Calculated properties

With r²SCAN+rVV10, harmonic, at constant volume, we obtain for stannite Cu2CdSiTe4 a harmonic phonon specific heat Cph at 298 K using the r2SCAN functional of 189.6 J/(mol K). With r²SCAN+rVV10, harmonic, at constant volume, we obtain for CuGa2AsTe2 [I-4m2, No. 119] a harmonic phonon specific heat Cph at 298 K using the r2SCAN functional of 142.2 J/(mol K). Calculations on Ca2Al2Ge2Te [P3m1] with r²SCAN, harmonic, at constant volume yield a harmonic phonon specific heat Cph at 298 K using the r2SCAN functional of 162.4 J/(mol K). With r²SCAN, harmonic, at constant volume, we obtain for CuB3SeS3 [C2/m, No. 12] a harmonic phonon specific heat Cph at 298 K using the r2SCAN functional of 144.8 J/(mol K). Calculations on Al2Sn4O10(O2) [P-1, No. 2] with r²SCAN+rVV10, harmonic, at constant volume yield a harmonic phonon specific heat Cph at 298 K using the r2SCAN functional of 320 J/(mol K). Calculations on Th3TlC2 [P63/mmc, No. 194] with r²SCAN, harmonic, at constant volume yield a harmonic phonon specific heat Cph at 298 K using the r2SCAN functional of 138.0 J/(mol K). Calculations on Zr5Ge4 [P41212, No. 92] with r²SCAN, harmonic, at constant volume yield a harmonic phonon specific heat Cph at 298 K using the r2SCAN functional of 210.6 J/(mol K). Calculations on GdMgNi4 [F-43m] with r²SCAN, harmonic, at constant volume yield a harmonic phonon specific heat Cph at 298 K using the r2SCAN functional of 139.8 J/(mol K).